Formula; Symmetry; Method; Result
Ba₂GaSi; P2₁/m, monoclinic; r2SCAN; "energy above the convex hull 24 meV/atom; atomization energy per atom 3.39 eV atom⁻¹; electronic density of states at the Fermi level N(EF) 0.51 per eV per atom; bare Sommerfeld coefficient 4.76 mJ/(mol K²); crystal density 4.58 g/cm3"
Ba₇Al₄Bi₉; Pmmn, orthorhombic; r2SCAN+rVV10; "energy above the convex hull 0.0 meV/atom; atomization energy per atom 3.51 eV atom⁻¹; electronic density of states at the Fermi level N(EF) 0.03 per eV per atom; bare Sommerfeld coefficient 1.4 mJ/(mol K²); crystal density 6.59 g/cm3; formation energy per atom including spin-orbit coupling -0.811 eV atom⁻¹"